Crystal	Space group	System	Method	Workfunction [eV]
TiFeAl	Cmcm	(001) facet	DFT-PBEsol	3.60
BaSrAuGe2Si	Fmmm	(010) facet, a half-occupied layer of BaSr termination above AuGe2Si	DFT (r2SCAN)	1.89
TiTa5C4	C2/m	(001) facet, Ta termination above Ta and C	DFT (r2SCAN)	3.94
Hf2GeN	P63/mmc	(10-10) facet	DFT (r2SCAN)	3.34
NiIrSi	Pnma	(110) facet, without spin polarization	DFT (r2SCAN)	4.97
Zr2NbIn	P4/mmm	(110) surface, 7.5 Å film	DFT-PBEsol	4.26
CaCo2Si2	-	(100) film, about 10 Å thick, with Ni for the outermost Co	HISS	3.94
Ca6Ag16N	Im-3m	(211) facet, a half-occupied layer of Ca2Ag2 termination above 2 Ag	DFT (r2SCAN)	3.14
Sc3Ir4Zn	P4/mmm	(001) facet, Ir termination above Sc	DFT (r2SCAN)	4.48
BaAgSn3	I4mm	(112) facet, Ag termination above BaSn2	DFT (r2SCAN)	3.67
RhAs	Pnma	(001) surface	DFT (r2SCAN)	4.78
Ca2Pd2In3	-	film with its surfaces parallel to the (110) planes, about 8 Å thick, orientation given in the ordered crystal's axes, with strontium in place of the outermost calcium	DFT-PBEsol	2.77
CsCl-type YbTl	-	(111) facet, a half-occupied layer of Tl termination above Yb	DFT (r2SCAN)	3.48
Y5Ge2O12	C2/m	(100) facet, 4 O termination above 2 Y	DFT (r2SCAN)	6.80
SrPtIn4	Cmcm	(112) facet	DFT (r2SCAN)	3.77
BaRhGe3	I4mm	(100) facet, BaRhGe3 termination above BaRhGe3	DFT (r2SCAN)	3.52
cubic SrMoO3	Pm-3m	(111) surface, ending in half a plane of Mo over SrO3	DFT (r2SCAN)	3.28
Nb4CoSi	P4/mcc	(221) facet, without spin polarization	DFT (r2SCAN)	4.09
BaTaSe3	P63/mmc	(11-20) facet, Se termination above BaTaSe	r²SCAN+rVV10	3.97
Sc3AlO	Pm-3m	(111) facet, a half-occupied layer of O termination above Sc3Al	DFT (r2SCAN)	4.04
Sc5BiTe4	Immm	(010) facet, slab thickness = 8.8 Å	DFT-PBEsol	3.38
Ca3Ir4Si4	I-43m	(100) facet, a half-occupied layer of Ca termination above 2 Ir	DFT (r2SCAN)	2.67
L12 Fe3Ge	-	(221) facet	DFT (r2SCAN)	4.30
Sr3Ga3Al	C2/m	(001) facet, SrGa termination above Sr	DFT (r2SCAN)	2.70